Computed values

r²SCAN predicts that the (01-12) facet of ScMn₃Ba₄O₁₂ (#166) (top layer BaO, then Ba) has a m_loc of the uppermost Mn sites of 2.14 μ_B.
r²SCAN gives the (101) facet of Cr₂YSi₂ (#139) (top layer a half layer of Y, then Cr) a m_loc of the uppermost Cr sites of 3.30 μ_B.
r2SCAN+U gives the (010) facet of triclinic V₂NiO₆ (top layer 3 O, then V) a m_loc of the uppermost Ni sites of 1.63 μ_B.
r²SCAN gives the (0001) surface of Sr2Rh3Ir (R-3m) (ending in half a plane of Ir over Sr) a m_loc of the uppermost Ir sites of 0.88 μ_B.
r2SCAN+rVV10 predicts that the (001) facet of AgAs₂F₁₂ (#2) (top layer F, then F and AsF) (remark: The electron affinity lies outside the usual range, so it may be wrong) has a m_loc of the uppermost Ag sites of 0.61 μ_B.
r²SCAN predicts that the (001) surface of ThCr2Si2-type LaCo2Si2 (I4/mmm) (ending in half a plane of La over Si) has a m_loc of the uppermost Co sites of 0.88 μ_B.
r²SCAN gives the (011) facet of GaCo₅Y₅ (#63) (top layer Co, then Y, Y, YCo₂, Y and YCo₂) a m_loc of the uppermost Co sites of 1.78 μ_B.
r²SCAN predicts that the (110) facet of Heusler AlTaCo₂ (top layer AlTaCo2, then AlTaCo2) has a m_loc of the uppermost Co sites of 0.90 μ_B.
r2SCAN+U gives the (001) facet of MoVGa₂O₆ (#15) (top layer 3 O, then Ga) a m_loc of the uppermost V sites of 1.45 μ_B and a m_loc of the uppermost Mo sites of 1.48 μ_B.
r2SCAN+U predicts that the (10-11) facet of CrKO₂ (#166) (top layer a half layer of K, then O) (remark: The ionisation energy lies outside the usual range, so it may be wrong) has a m_loc of the uppermost Cr sites of 2.36 μ_B.
r²SCAN gives the (20-1) surface of KTi5Se8 (C2/m) (ending in half a plane of K over Se) a m_loc of the uppermost Ti sites of 0.32 μ_B.
r2SCAN+rVV10 gives the (10-12) facet of AuEuSb (#194) (top layer AuSb, then 2 Eu) a m_loc of the uppermost Eu sites of 6.88 μ_B.
r2SCAN+U gives the (101) surface of Ba2CoO4 (Pnma) (ending in 2 O over Ba) a m_loc of the uppermost O sites of 0.41 μ_B and a m_loc of the uppermost Co sites of 2.93 μ_B.
r²SCAN predicts that the (001) facet of Y₂CuS₂O₁₄Te₂ (#2) (top layer Y, then O) has a m_loc of the uppermost Cu sites of 0.68 μ_B.
r²SCAN gives the (201) facet of AlMn₂B₂ (#127) (top layer B, then Mn) a m_loc of the uppermost Mn sites of 2.65 μ_B.
r²SCAN predicts that the (11-1) surface of Ba8Ni6N7 (C2/c) (ending in Ni (out of BaNi) over half a plane of Ba, Ba (out of BaNi) and N) has a m_loc of the uppermost Ni sites of 0.08 μ_B.